formula & space group & method & remark & result \\
\hline
rubidium tin trichloride & P2$_{1}$/m, #11 & OFR2 & - & unit cell volume 309.9 Å³; number of formula units Z 2 \\
BaSrAu$_{3}$Ge$_{4}$As & Pmm2, #25 & SevenNet-0 (machine-learned potential) & - & unit cell volume 234.2 Å³; number of formula units Z 1 \\
NiIrCo & P3m1, #156 & DFT (PBEsol) & doubtful & unit cell volume 35.81 Å³; number of atoms in the cell 3; volume per atom 11.94 Å³ \\
Li2CdSnS3Se & Cm & hybrid DFT (HSE06) & - & unit cell volume (Z = 2) 376.4 Å³; volume per atom 23.52 Å³ \\
KH$_{3}$Cl$_{4}$ & R$\bar{3}$c, #167 & DFT (r2SCAN) & - & unit cell volume (hexagonal axes) 1024 Å³; number of atoms in the cell 48 \\
Ge$_{4}$Te$_{3}$Se & R3m, #160 & DFT (r2SCAN) & - & unit cell volume (hexagonal axes) 652.1 Å³; number of formula units Z 3 \\
cadmium cyanamide & P6$_{3}$/mmc, #194 & DFT (r2SCAN) & - & unit cell volume 106.5 Å³; number of formula units Z 2 \\
Ni2IO6 & Pnnm & r2SCAN+U & - & unit cell volume (Z = 2) 195.5 Å³ \\
Y$_{2}$TcRu$_{2}$Al & C2/m, #12 & DFT (PBEsol) & - & unit cell volume (12 atoms) 211.3 Å³ \\
KAu$_{3}$In$_{4}$ & Pnma, #62 & DFT (r2SCAN) & - & unit cell volume (Z = 4) 825.0 Å³; volume per atom 25.78 Å³ \\
Nd$_{2}$Zr$_{3}$O$_{8}$Br$_{2}$ & Pbcn, #60 & r2SCAN+rVV10 & - & unit cell volume (Z = 4) 990.6 Å³ \\
PdNi$_{2}$ZnCd$_{2}$ & I4mm, #107 & hybrid DFT (HSE06) & - & unit cell volume (Z = 4) 351.4 Å³; volume per atom 14.64 Å³ \\
GeGa$_{2}$O$_{4}$ & Ama2, #40 & GFN1-xTB (tight binding) & - & unit cell volume (Z = 4) 437.5 Å³ \\
Li$_{6}$Ca$_{2}$PbO$_{6}$ & R$\bar{3}$, #148 & DFT (r2SCAN) & - & unit cell volume (hexagonal axes, Z = 3) 497.3 Å³; volume per atom 11.05 Å³ \\
GeSi$_{3}$O$_{8}$ & Cmmm, #65 & DFT (PBEsol) & - & unit cell volume 197.5 Å³; number of formula units Z 2 \\
titanium mononitride & P6$_{3}$/mmc, #194 & RPBE & - & unit cell volume 39.20 Å³; number of atoms in the cell 4 \\
cobalt & I$\bar{4}$3m, #217 & PET-OMat-S (machine-learned potential) & - & unit cell volume (58 atoms) 638.9 Å³ \\
AgMnF3 & R3m & r2SCAN+U & - & unit cell volume (hexagonal axes) 214.0 Å³; number of formula units Z 3 \\
NbReSi & P$\bar{6}$2m, #189 & DFT (PBE) & - & unit cell volume (Z = 3) 135.4 Å³ \\
TaNbSnTe$_{6}$ & Cm, #8 & rVV10 & - & unit cell volume 541.6 Å³; number of formula units Z 2 \\
NiTeS & C2/m, #12 & DFT (r2SCAN) & - & unit cell volume 233.4 Å³; number of formula units Z 4; volume per atom 19.45 Å³ \\
MnOsF$_{6}$ & R$\bar{3}$, #148 & DFT (r2SCAN) & - & unit cell volume (hexagonal axes, 24 atoms) 321.4 Å³ \\
InAsS$_{4}$ & I$\bar{4}$, #82 & DFT (r2SCAN) & - & unit cell volume 317.0 Å³; number of atoms in the cell 12 \\
LaAuCdSb$_{2}$ & P3m1, #156 & DFT (r2SCAN) & - & unit cell volume 149.6 Å³; number of atoms in the cell 5; volume per atom 29.92 Å³ \\